When VRuAuZn (space group F-43m) is calculated with BLYP, the density of states N(E) averaged over approximately EF ± 0.2 eV is 1.151 states/eV per atom, the ⟨vF⟩ is 2.305 10⁵ m/s, the spin polarization near the Fermi level is 37.64 % and the largest local magnetic moment (spin contribution) is 1.353 μ_B.
When Hg vacancy in CuHgSeBr (space group Pmma) (site 2f at 0.25 0.5 0.72) is calculated with r²SCAN+rVV10 with HSE06 band edges (remark: further charges may be stable), the unpaired electron count at charge 0 is 0.00, the unpaired electron count at charge -1 is 1 and the unpaired electron count at charge -2 is 0.00.
When the (100) surface of ZnInGaTe4 (space group I-4) is calculated with HSE06, as a correction to r²SCAN+rVV10 (remark: about 0.3 eV less on a face of like energy), the HSE06 ionization potential of the most stable surface is 5.91 eV and the surface EA (HSE06) is 4.15 eV.
We ran DFT (r2SCAN) on YScGaN3 (space group Imm2) (7.5 GPa) and found that its average volume per atom is 12 Å³ per atom.
When TmNiSn (space group Pnma) is calculated with r²SCAN+rVV10, the compression modulus is 107 GPa.
When electrons in K3Y(BO3)2 (space group Pnnm) is calculated with HSE06 + SOC, the thermoelectric power (TEP) at 900 K with doping of 1e+18 per cubic centimetre is -564 uV/K, the thermoelectric power (TEP) at 900 K with doping of 1e+19 per cubic centimetre is -367 uV/K and the thermoelectric power (TEP) at 900 K with doping of 1e+20 per cubic centimetre is -180 uV/K.
We ran r²SCAN+rVV10 on Cs2In2Bi2O (space group C2/m) and found that its electron band mass is 0.27 m0.
We ran r²SCAN+rVV10 on CsFe2Se3 (space group Cmcm) and found that its electron DOS mass mde is 7.2 m0, its conduction-band effective DOS at room temperature is 4.8e+20 cm⁻³, its CB1–CB2 separation within the CBM spin channel is 0.00 eV, its effective hole mass is 2.5 m0, its valence-band density-of-states effective mass is 3.4 m0 and its VB effective density of states at room temperature is 1.5e+20 cm⁻³.
When cubic AgCl(100) grown on tetragonal SnF4(001) is calculated with r²SCAN+rVV10 with HSE06 band edges, the valence band offset (AgCl relative to SnF4) is 4.77 eV and the conduction band offset (AgCl relative to SnF4) is 1.58 eV.
When the W2Al5 (100) surface (space group P4/mbm) (13.7 Å thick layer) is calculated with EAM (force field), the γ_surf is 1.3 J/m2.
When a pair made of Sr substituting for Hf and Ta substituting for Hf in HfO2 (space group Pca21) is calculated with hybrid DFT (HSE06) (remark: Sr_Hf–Ta_Hf(-7) may not be converged; some electrons of Sr_Hf–Ta_Hf(-7) may be the host's own; shallow levels aren't counted), the lowest stable net charge is -7 e.
We ran r²SCAN+rVV10 on C18H36La2O18S6 (space group P-1) and found that its occupation n_5d per La atom is 1.1, its DOS-weighted average of E − E_VBM over occupied La 5d states is -4.72 eV, its occupation n_4f per La atom is 0.2, its DOS-weighted average of E − E_VBM over occupied La 4f states is -3.44 eV, its occupation n_1s per H atom is 0.6 and its DOS-weighted average of E − E_VBM over occupied H 1s states is -6.30 eV.